Calculated properties

PET-MAD-S 1.6 (machine-learned potential) gives LaAu₅ (F4̄3m) a unit-cell volume (24 atoms) of 493.5 Å³.
r2SCAN-L predicts that TiHf2B6 (P6/mmm) has a unit-cell volume (9 atoms) of 85.34 Å³ and a volume per atom of 9.483 Å³.